Computed values

## (421) dimolybdenum phosphide surface (space group Pnnm, orthorhombic)
RPBE results
adsorption energy of intact N2 (RPBE): -0.92 eV